First-principles data

According to DFT-r2SCAN, Cs4NiPdSbP3 (space group Amm2) has a ρ of 4.54 g/cm^3, a formation energy with respect to competing phases of 23 meV atom⁻¹ and a cohesion energy of 3.03 eV per atom. According to DFT-r2SCAN, Mg2NF (space group R-3m) has a number of electrons in occupied 2p states per N atom of 5.1, a mean energy of the filled nitrogen 2p states measured from the valence band edge of -1.86 eV, a number of electrons in occupied 2p states per F atom of 5.8 and a mean energy of the filled fluorine 2p states measured from the valence band edge of -7.09 eV. At the DFT-HSE06 level, Mn6Al5Si6 (space group I4mm) shows a computed band gap of 0.35 eV. According to DFT-r2SCAN, Mg2Pt3O6(OH)4 (space group R-3) (remark: with most of the surface rearranged) has a Wulff area fraction of the main facet family of 83 %, an ECS flatness of 1 and an elongation of the crystal's equilibrium form of 3.43. According to HSE06 with spin–orbit coupling, BaYAgTe3 (space group Cmcm) has a thermopower of the undoped material at 600 K assuming DOS-proportional scattering of 341 μV K⁻¹ and a thermopower of the undoped material at 900 K assuming DOS-proportional scattering of 136 μV K⁻¹. At the GW (G₀W₀@HSE06) level, TaN (space group I41md) (+2.4% biaxial strain in the (001) plane) shows a computed minimum direct band gap of 1.141 eV. At the DFT-r2SCAN level, the (105) surface of ThSi2-type YSi2 (space group I41/amd) (ending in Si over Y, Si and Si) shows a Δz of surface Si (positive away from the slab center) of 0.03 angstrom. At the r2SCAN+rVV10 shifted to the HSE06 gap level, Cs2TlYCl6 (space group P21/c) shows an optical absorption edge at 1 μm⁻¹ (direct transitions only) of 5.35 eV, a computed E_onset − Eg of 0.09 eV, an optical absorption edge at 10 μm⁻¹ (direct transitions only) of 5.51 eV, a 589 nm absorption coefficient due to k-conserving transitions of 0.00 per μm and an ideal solar cell efficiency for a 0.5 μm thick absorber with direct absorption only of 0.0 %.